Computed values

ZnInGaO4 (R3m)
functional: r2SCAN
remark: without LO-TO splitting
ω_max(Γ): 648 cm^-1